compound & space group & system & theory & energy in RPBE above the mixture of its competing phases [meV per atom] \\
\hline
orthorhombic Fe$_{10}$YGe$_2$ & Immm & compare: mixture & RPBE against the same mixture & 28 \\